Within r2SCAN+rVV10, C14H12Cl3N5Os in C2/c is found to have a n(H 1s) per atom summed over filled states of 0.7, an occupied H 1s band center relative to the valence band maximum of -6.37 eV, a n(Cl 3p) per atom summed over filled states of 5.5 and an occupied Cl 3p band center relative to the valence band maximum of -2.11 eV.